Computed values

We ran r2SCAN+rVV10 on monoclinic Fe2 Se4 V1 [#12] and found that its magnetic moment per atom is 0.00 μB per atom.
When monoclinic Ge1 In1 S3 [#12] is calculated with HSE06 + SOC, the σ/τ at zero doping and T = 900 K is 0.0022 ×10¹⁸ per Ω m s.
When Mg_{Li} in trigonal F6 Hf1 Li2 [#162] is calculated with r2SCAN with HSE06 band edges (remark: further charges may be stable), the unpaired-electron count n_unp at a net charge of +1 is 0.00 and the unpaired-electron count n_unp at a net charge of 0 is 1.
When tetragonal Au2 Ge4 Hf1 Zr1 [#99] is calculated with r²SCAN, the quadrupole asymmetry parameter for hafnium is 0.00, the Zr-site V_zz is 0.44 ×10²¹ V/m² and the quadrupole asymmetry parameter for zirconium is 0.00.
We ran r2SCAN+rVV10 on ikunolite (Bi4S3) [R-3m] and found that its CIELAB lightness is 71, its redness (a*) is 1, its yellowness (b*) is -9 and its chroma in the CIE L*a*b* colour space is 9.
When triclinic Ag1 In1 P2 S5 Se1 [#1] is calculated with r2SCAN+D3(BJ), the harmonic mean of the directional hole effective masses is 0.968 m₀.
When FeSc7Cl12 [R-3] is calculated with r²SCAN, the valence-band separation E_v1 − E_v2 within the VBM spin channel is 0.00 eV.
When orthorhombic Ge1 La2 Si2 [#63] is calculated with r²SCAN (remark: metallic, and in good metals electrons carry most of the heat), the bulk-to-shear modulus ratio is 1.86, the P-wave velocity V_P is 4.72 km s⁻¹, the transverse acoustic velocity is 2.64 km s⁻¹, the mean acoustic wave velocity is 2.94 km s⁻¹, the T_Debye is 304 K and the theoretical minimum κ_L is 0.67 W m-1 K-1.